When the C_N-B_Si associate in disilicon dinitride oxide (space group Cmc2_1) is calculated with hybrid DFT (HSE06) (remark: B_Si–C_N can rearrange into a lower defect), the acceptor ionization energy (-/0) is 1.47 eV, the (-/0) level's depth below the conduction band minimum is 5.14 eV, the (2-/-) level relative to the valence band maximum is 4.11 eV and the (2-/-) level's depth below the conduction band minimum is 2.50 eV. When the V_N defect in Zn2TaN3 (space group Cmc2_1) (site 8b at 0.16 0.17 0.38) is calculated with hybrid DFT (HSE06), the (2+/3+) level relative to the valence band maximum is 0.05 eV, the (2+/3+) level's depth below the conduction band minimum is 3.44 eV, the (+/2+) level relative to the valence band maximum is 0.68 eV, the (+/2+) level's depth below the conduction band minimum is 2.82 eV, the (0/+) level relative to the valence band maximum is 2.55 eV and the donor ionization energy (0/+) is 0.95 eV. We ran hybrid DFT (HSE06) on the V_Au defect in SrAu2O4 (space group I4_1/a) (remark: further charges may be stable) and found that its (0/+) level relative to the valence band maximum is 1.22 eV and its donor ionization energy (0/+) is 2.03 eV. When Sr on Ag's site in AgCuHgSiSe4 (space group I-4) is calculated with r²SCAN with HSE06 band edges (remark: further charges may be stable), the (0/+) level relative to the valence band maximum is 0.84 eV and the donor ionization energy (0/+) is 0.01 eV.